Simulation summary

TiBaS2 in P2_1/m / DFT (r2SCAN) / magnetic moment: 0.00 μB per formula unit
Ir2NbVO8 in Pmmm / DFT (r2SCAN) (remark: another spin order may be lower) / magnetic moment: 0.62 μB per formula unit
ZrTe2 (zirconium ditelluride) in Pnma / DFT (r2SCAN) / magnetic moment: 0.00 μB per formula unit
MnAl in P4/mmm / PBEsol+SOC (remark: other calculations of this phase find no net moment) / magnetic moment: 1.83 μB per formula unit